Simulation summary

When the (101̄1) surface of sodium barium palladium hydride NaBaPdH₃ (P6₃/mmc) (half a layer of Na termination above BaH) is calculated with DFT (r2SCAN), the unoccupied surface-state position below the conduction band edge is 0.32 eV and the isotropic surface stress f (tensile positive) is 0.4 N/m.